Formula; Symmetry; Method; Result
MgBeTe2; P3; PET-MAD, harmonic, on a structure that the potential relaxed and DFT didn't; "lowest zone-center optical phonon frequency (MLIP, imaginary shown as negative) 10 cm⁻¹; maximum phonon frequency at Γ from a machine-learned interatomic potential (no NAC) 529 cm⁻¹; lowest phonon frequency at cell-doubling wavevectors from a machine-learning potential (negative if imaginary) 6 cm⁻¹; frequency of the most unstable phonon mode with a machine-learned interatomic potential (negative, or 0 if all modes are stable) 0 cm⁻¹; upper limit of the phonon spectrum predicted by an ML potential 533 cm⁻¹; ⟨ωph⟩ (ML potential) 212 cm⁻¹"
ZnGa2As2; P3m1; PET-MAD, harmonic, on a structure that the potential relaxed and DFT didn't; "lowest zone-center optical phonon frequency (MLIP, imaginary shown as negative) 6 cm⁻¹; maximum phonon frequency at Γ from a machine-learned interatomic potential (no NAC) 275 cm⁻¹; lowest phonon frequency at cell-doubling wavevectors from a machine-learning potential (negative if imaginary) -43 cm⁻¹; frequency of the most unstable phonon mode with a machine-learned interatomic potential (negative, or 0 if all modes are stable) -43 cm⁻¹; upper limit of the phonon spectrum predicted by an ML potential 283 cm⁻¹"
SrTiCu; I4/mmm; PET-OMat, harmonic, on a structure that the potential relaxed and DFT didn't; "lowest zone-center optical phonon frequency (MLIP, imaginary shown as negative) 19 cm⁻¹; maximum phonon frequency at Γ from a machine-learned interatomic potential (no NAC) 294 cm⁻¹; lowest phonon frequency at cell-doubling wavevectors from a machine-learning potential (negative if imaginary) 7 cm⁻¹; frequency of the most unstable phonon mode with a machine-learned interatomic potential (negative, or 0 if all modes are stable) 0 cm⁻¹; upper limit of the phonon spectrum predicted by an ML potential 294 cm⁻¹; ⟨ωph⟩ (ML potential) 140 cm⁻¹"